compound & space group & case & experimental value & method & result \\
\hline
Ca$_{3}$VN$_{3}$ & Cmcm & - & - & r2SCAN & vibrational entropy at 50 K 5.6 J/(mol K); vibrational entropy at 100 K 31.5 J/(mol K); vibrational entropy at 200 K 93.8 J/(mol K); vibrational entropy at 298 K 145.6 J/(mol K); vibrational entropy at 600 K 253.4 J/(mol K); vibrational entropy at 1000 K 338.8 J/(mol K) \\
Pb$_{2}$RuTaO$_{6}$ & P4/mmm & +1% biaxial strain in the (110) plane & - & PBEsol+DMFT & linear specific heat coefficient γ 26.19 mJ/(mol K²) \\
Zr3Al2 & P4/mbm & - & Zr3Al2 (P42/mnm): density = 5.34 g/cm³ (X-ray density) & r2SCAN & energy above the hull (EAH) 42 meV/atom; cohesive energy 5.29 eV/atom; total density of states (TDOS) at E$_{F}$ 0.97 per eV per atom; bare Sommerfeld coefficient 11.45 mJ/(mol K²); calculated density 5.30 g/cm^3 \\
Ba$_{2}$Sb & Fm$\bar{3}$m & - & - & PBEsol & lowest zone-center optical phonon frequency (negative if imaginary) 77.94 cm⁻¹; isotropically averaged linear thermal expansion coefficient (TEC) at 300 K 12.26 ppm/K; Gruneisen gamma at 300 K 1.047; constant-pressure heat capacity (Cp) at 300 K 76.71 J/(mol K); standard entropy at 298.15 K 162.03 J/(mol K) \\